Simulation summary

[DFT-r2SCAN] intermetallic Cu8AgAu (space group P2/m, No. 10): unit cell volume = 128.9 Å³, number of atoms in the cell = 10
[DFT-PBEsol] copper indium gallium selenide (CuInGa4Se8) (space group P-42m, No. 111): unit cell volume (Z = 1) = 336.7 Å³
[DFT-PBEsol] zirconium tantalum carbide (ZrTaC2) (space group R-3m, No. 166): unit cell volume (hexagonal axes) = 141.2 Å³, number of formula units Z = 3
[DFT-PBEsol] Ga2SiO5 (space group Pnnm, No. 58): unit cell volume (Z = 4) = 374.9 Å³, volume per atom = 11.71 Å³